* ZrPd2Zn (space group I4/mmm): DFT (PBEsol) (remark: doubtful) resistivity at 300 K 41.8 μΩ cm
* Al₂Ag₃La (space group Cmmm): DFT (r2SCAN) resistivity at 300 K 17.7 μΩ cm
* Al₃NiTa₂ (space group P6₃/mmc), at 10 GPa: DFT (r2SCAN) resistivity at 300 K 14.4 μΩ cm
* Zr3NiCu2Al3 (space group P-62m): DFT (PBEsol) resistivity at 300 K 63.9 μΩ cm
* AlZn₂Ca (space group R3̄m), on the lattice of CaCu2Al: DFT (r2SCAN) resistivity at 300 K 17.3 μΩ cm
* CrB-type NbB (space group Cmcm): DFT (r2SCAN) resistivity at 300 K 9.7 μΩ cm [experiment: resistivity = 65 μΩ cm (approximate)]
* Ga₂YGe₂ (space group P3̄m1), on the lattice of YAl2Ge2: DFT (PBEsol) resistivity at 300 K 32.0 μΩ cm
* WV₃Si₂ (space group Fmm2): DFT (r2SCAN) resistivity at 300 K 76.6 μΩ cm
* CsCl-type ZnAu: DFT (r2SCAN) resistivity at 300 K 10.0 μΩ cm [experiment: resistivity = 7.9 μΩ cm (298 K)]
* Al₂NbW₅ (space group P4̄m2): DFT (r2SCAN) resistivity at 300 K 25.3 μΩ cm
* cubic TaC, +0.8% biaxial strain in the (110) plane: DFT (r2SCAN) (remark: doubtful) resistivity at 300 K 21.6 μΩ cm [experiment: unstrained TaC (cubic (A1), Fm-3m): resistivity = 25 μΩ cm]
* Co₄Fe₃ (space group I4/mmm): DFT (PBEsol) resistivity at 300 K 2.4 μΩ cm
* V4ZnAlC2 (space group P-6m2), on the lattice of V4AuAlC2: DFT (PBEsol) resistivity at 300 K 43.0 μΩ cm
* Au₂Y (space group I4/mmm): PBEsol with spin–orbit coupling resistivity at 300 K 12.0 μΩ cm
* CaAg3Ga2 (space group Cmmm): DFT (PBEsol) resistivity at 300 K 16.2 μΩ cm